Calculated properties

r2SCAN+SOC run on Sr2HfZrO6 (Fm-3m), holes finished: thermoelectric power (TEP) at 300 K with doping of 1e+18 per cubic centimetre = 730 μV/K, thermoelectric power (TEP) at 300 K with doping of 1e+19 per cubic centimetre = 532 μV/K, thermoelectric power (TEP) at 300 K with doping of 1e+20 per cubic centimetre = 336 μV/K, thermoelectric power (TEP) at 300 K with doping of 1e+21 per cubic centimetre = 155 μV/K
r2SCAN+SOC run on Ba3Mg2Sb4 (C2/m), electrons (remark: The undoped crystal's own electrons and holes change the coefficient by 10 μV/K or more up to 10²⁰ per cm³ at 300 K, up to 10²⁰ at 600 K and up to 10²⁰ at 900 K, and the second set's often at heavier doping and lower temperature too. Those values hang on the overlap, and on giving electrons and holes the same relaxation time. r2SCAN can close a real gap. HSE06 gives these bands no gap) finished: thermoelectric power (TEP) at 300 K with doping of 1e+18 per cubic centimetre = -16 μV/K, thermoelectric power (TEP) at 300 K with doping of 1e+19 per cubic centimetre = -20 μV/K, thermoelectric power (TEP) at 300 K with doping of 1e+20 per cubic centimetre = -51 μV/K, thermoelectric power (TEP) at 300 K with doping of 1e+21 per cubic centimetre = -11 μV/K
r2SCAN+SOC run on MgSrH4 (Cmc21, orthorhombic), free holes finished: thermoelectric power (TEP) at 300 K with doping of 1e+18 per cubic centimetre = 476 μV/K, thermoelectric power (TEP) at 300 K with doping of 1e+19 per cubic centimetre = 281 μV/K, thermoelectric power (TEP) at 300 K with doping of 1e+20 per cubic centimetre = 113 μV/K, thermoelectric power (TEP) at 300 K with doping of 1e+21 per cubic centimetre = 56 μV/K
HSE06+SOC run on AgTeSe3 (C2/m, monoclinic), conduction electrons finished: thermoelectric power (TEP) at 300 K with doping of 1e+18 per cubic centimetre = -283 μV/K, thermoelectric power (TEP) at 300 K with doping of 1e+19 per cubic centimetre = -166 μV/K, thermoelectric power (TEP) at 300 K with doping of 1e+20 per cubic centimetre = -71 μV/K, thermoelectric power (TEP) at 300 K with doping of 1e+21 per cubic centimetre = -16 μV/K
HSE06+SOC run on BiSc3B4O12 (R32, rhombohedral), free holes finished: thermoelectric power (TEP) at 300 K with doping of 1e+18 per cubic centimetre = 680 μV/K, thermoelectric power (TEP) at 300 K with doping of 1e+19 per cubic centimetre = 482 μV/K, thermoelectric power (TEP) at 300 K with doping of 1e+20 per cubic centimetre = 285 μV/K, thermoelectric power (TEP) at 300 K with doping of 1e+21 per cubic centimetre = 105 μV/K
HSE06+SOC run on MgIn2Se2S2 (R-3m), electrons finished: thermoelectric power (TEP) at 300 K with doping of 1e+18 per cubic centimetre = -270 μV/K, thermoelectric power (TEP) at 300 K with doping of 1e+19 per cubic centimetre = -105 μV/K, thermoelectric power (TEP) at 300 K with doping of 1e+20 per cubic centimetre = -28 μV/K
r2SCAN+SOC run on ZrHfBa2S6 (Fm-3m, cubic), free holes (remark: The undoped crystal's own electrons and holes change the coefficient by 10 μV/K or more up to 10¹⁹ per cm³ at 900 K, and the second set's often at heavier doping and lower temperature too. Those values, of which some even have their sign reversed, hang on the gap, and on giving electrons and holes the same relaxation time. r2SCAN usually makes a gap too narrow. HSE06 gives these bands a gap of 1.25 eV) finished: thermoelectric power (TEP) at 300 K with doping of 1e+18 per cubic centimetre = 622 μV/K, thermoelectric power (TEP) at 300 K with doping of 1e+19 per cubic centimetre = 425 μV/K, thermoelectric power (TEP) at 300 K with doping of 1e+20 per cubic centimetre = 239 μV/K, thermoelectric power (TEP) at 300 K with doping of 1e+21 per cubic centimetre = 86 μV/K
HSE06+SOC run on Hg2CdZnS4 (I-42m), electrons finished: thermoelectric power (TEP) at 300 K with doping of 1e+18 per cubic centimetre = -236 μV/K, thermoelectric power (TEP) at 300 K with doping of 1e+19 per cubic centimetre = -84 μV/K, thermoelectric power (TEP) at 300 K with doping of 1e+20 per cubic centimetre = -23 μV/K
r2SCAN+SOC run on Ta3SBr7 (Cm, monoclinic), conduction electrons (remark: The undoped crystal's own electrons and holes change the coefficient by 10 μV/K or more up to 10¹⁹ per cm³ at 900 K, and the second set's often at heavier doping and lower temperature too. Those values hang on the gap, and on giving electrons and holes the same relaxation time. r2SCAN usually makes a gap too narrow. HSE06 gives these bands a gap of 1.58 eV) finished: thermoelectric power (TEP) at 300 K with doping of 1e+18 per cubic centimetre = -672 μV/K, thermoelectric power (TEP) at 300 K with doping of 1e+19 per cubic centimetre = -474 μV/K, thermoelectric power (TEP) at 300 K with doping of 1e+20 per cubic centimetre = -281 μV/K, thermoelectric power (TEP) at 300 K with doping of 1e+21 per cubic centimetre = -111 μV/K
r2SCAN+SOC run on MgNaSb (P4/nmm, tetragonal), conduction electrons finished: thermoelectric power (TEP) at 300 K with doping of 1e+18 per cubic centimetre = -503 μV/K, thermoelectric power (TEP) at 300 K with doping of 1e+19 per cubic centimetre = -307 μV/K, thermoelectric power (TEP) at 300 K with doping of 1e+20 per cubic centimetre = -131 μV/K, thermoelectric power (TEP) at 300 K with doping of 1e+21 per cubic centimetre = -37 μV/K
r2SCAN+SOC run on Cu3PO4 (P-3m1), holes (remark: The undoped crystal's own electrons and holes change the coefficient by 10 μV/K or more up to 10¹⁹ per cm³ at 600 K and up to 10²⁰ at 900 K, and the second set's often at heavier doping and lower temperature too. Those values, of which some even have their sign reversed, hang on the gap, and on giving electrons and holes the same relaxation time. r2SCAN usually makes a gap too narrow. HSE06 gives these bands a gap of 1.96 eV) finished: thermoelectric power (TEP) at 300 K with doping of 1e+18 per cubic centimetre = 789 μV/K, thermoelectric power (TEP) at 300 K with doping of 1e+19 per cubic centimetre = 591 μV/K, thermoelectric power (TEP) at 300 K with doping of 1e+20 per cubic centimetre = 393 μV/K, thermoelectric power (TEP) at 300 K with doping of 1e+21 per cubic centimetre = 201 μV/K
HSE06+SOC run on In4Ba3O9 (R32, rhombohedral), free holes finished: thermoelectric power (TEP) at 300 K with doping of 1e+18 per cubic centimetre = 765 μV/K, thermoelectric power (TEP) at 300 K with doping of 1e+19 per cubic centimetre = 567 μV/K, thermoelectric power (TEP) at 300 K with doping of 1e+20 per cubic centimetre = 368 μV/K, thermoelectric power (TEP) at 300 K with doping of 1e+21 per cubic centimetre = 168 μV/K
r2SCAN+SOC run on Mg3ZnO4 (Pmmm), holes finished: thermoelectric power (TEP) at 300 K with doping of 1e+18 per cubic centimetre = 640 μV/K, thermoelectric power (TEP) at 300 K with doping of 1e+19 per cubic centimetre = 442 μV/K, thermoelectric power (TEP) at 300 K with doping of 1e+20 per cubic centimetre = 250 μV/K, thermoelectric power (TEP) at 300 K with doping of 1e+21 per cubic centimetre = 96 μV/K
r2SCAN+SOC run on B2 ScIr (Pm-3m), holes (remark: The undoped crystal's own electrons and holes change the coefficient by 10 μV/K or more up to 10²⁰ per cm³ at 300 K, up to 10²¹ at 600 K and up to 10²¹ at 900 K, and the second set's often at heavier doping and lower temperature too. Those values, of which some even have their sign reversed, hang on the overlap, and on giving electrons and holes the same relaxation time. HSE06 gives these bands no gap) finished: thermoelectric power (TEP) at 300 K with doping of 1e+18 per cubic centimetre = 10 μV/K, thermoelectric power (TEP) at 300 K with doping of 1e+19 per cubic centimetre = 10 μV/K, thermoelectric power (TEP) at 300 K with doping of 1e+20 per cubic centimetre = 10 μV/K, thermoelectric power (TEP) at 300 K with doping of 1e+21 per cubic centimetre = 10 μV/K
r2SCAN+SOC run on sodalite-type Al6Ca4O12Te, conduction electrons finished: thermoelectric power (TEP) at 300 K with doping of 1e+18 per cubic centimetre = -375 μV/K, thermoelectric power (TEP) at 300 K with doping of 1e+19 per cubic centimetre = -187 μV/K, thermoelectric power (TEP) at 300 K with doping of 1e+20 per cubic centimetre = -56 μV/K
r2SCAN+SOC run on CuIn3P2S2 (P-4m2), holes (remark: The undoped crystal's own electrons and holes change the coefficient by 10 μV/K or more up to 10¹⁸ per cm³ at 300 K, up to 10¹⁹ at 600 K and up to 10²⁰ at 900 K, and the second set's often at heavier doping and lower temperature too. Those values, of which some even have their sign reversed, hang on the gap, and on giving electrons and holes the same relaxation time. r2SCAN usually makes a gap too narrow. HSE06 gives these bands a gap of 1.02 eV) finished: thermoelectric power (TEP) at 300 K with doping of 1e+18 per cubic centimetre = 565 μV/K, thermoelectric power (TEP) at 300 K with doping of 1e+19 per cubic centimetre = 390 μV/K, thermoelectric power (TEP) at 300 K with doping of 1e+20 per cubic centimetre = 221 μV/K, thermoelectric power (TEP) at 300 K with doping of 1e+21 per cubic centimetre = 87 μV/K
r2SCAN+SOC run on Cd4MgTe5 (I-4m2, tetragonal), conduction electrons finished: thermoelectric power (TEP) at 300 K with doping of 1e+18 per cubic centimetre = -224 μV/K, thermoelectric power (TEP) at 300 K with doping of 1e+19 per cubic centimetre = -77 μV/K, thermoelectric power (TEP) at 300 K with doping of 1e+20 per cubic centimetre = -21 μV/K
r2SCAN+SOC run on cubic Rb2S, free holes finished: thermoelectric power (TEP) at 300 K with doping of 1e+18 per cubic centimetre = 817 μV/K, thermoelectric power (TEP) at 300 K with doping of 1e+19 per cubic centimetre = 618 μV/K, thermoelectric power (TEP) at 300 K with doping of 1e+20 per cubic centimetre = 420 μV/K, thermoelectric power (TEP) at 300 K with doping of 1e+21 per cubic centimetre = 222 μV/K
r2SCAN+SOC run on MoNa3O3N (Pmn21, orthorhombic), conduction electrons finished: thermoelectric power (TEP) at 300 K with doping of 1e+18 per cubic centimetre = -672 μV/K, thermoelectric power (TEP) at 300 K with doping of 1e+19 per cubic centimetre = -476 μV/K, thermoelectric power (TEP) at 300 K with doping of 1e+20 per cubic centimetre = -290 μV/K, thermoelectric power (TEP) at 300 K with doping of 1e+21 per cubic centimetre = -137 μV/K
HSE06+SOC run on ScAgBa2O4 (P4/mmm, tetragonal), free holes finished: thermoelectric power (TEP) at 300 K with doping of 1e+18 per cubic centimetre = 520 μV/K, thermoelectric power (TEP) at 300 K with doping of 1e+19 per cubic centimetre = 328 μV/K, thermoelectric power (TEP) at 300 K with doping of 1e+20 per cubic centimetre = 175 μV/K, thermoelectric power (TEP) at 300 K with doping of 1e+21 per cubic centimetre = 115 μV/K
r2SCAN+SOC run on Cd2GeSiP4 (I-4, tetragonal), free holes finished: thermoelectric power (TEP) at 300 K with doping of 1e+18 per cubic centimetre = 429 μV/K, thermoelectric power (TEP) at 300 K with doping of 1e+19 per cubic centimetre = 254 μV/K, thermoelectric power (TEP) at 300 K with doping of 1e+20 per cubic centimetre = 144 μV/K, thermoelectric power (TEP) at 300 K with doping of 1e+21 per cubic centimetre = 68 μV/K
r2SCAN+SOC run on huntite-type YAl3B4O12, conduction electrons finished: thermoelectric power (TEP) at 300 K with doping of 1e+18 per cubic centimetre = -724 μV/K, thermoelectric power (TEP) at 300 K with doping of 1e+19 per cubic centimetre = -526 μV/K, thermoelectric power (TEP) at 300 K with doping of 1e+20 per cubic centimetre = -328 μV/K, thermoelectric power (TEP) at 300 K with doping of 1e+21 per cubic centimetre = -136 μV/K
HSE06+SOC run on InF3 (Pm-3m, cubic), free holes finished: thermoelectric power (TEP) at 300 K with doping of 1e+18 per cubic centimetre = 690 μV/K, thermoelectric power (TEP) at 300 K with doping of 1e+19 per cubic centimetre = 491 μV/K
HSE06+SOC run on W2SeS3 (P-6m2, hexagonal), conduction electrons finished: thermoelectric power (TEP) at 300 K with doping of 1e+18 per cubic centimetre = -537 μV/K, thermoelectric power (TEP) at 300 K with doping of 1e+19 per cubic centimetre = -339 μV/K, thermoelectric power (TEP) at 300 K with doping of 1e+20 per cubic centimetre = -149 μV/K, thermoelectric power (TEP) at 300 K with doping of 1e+21 per cubic centimetre = -50 μV/K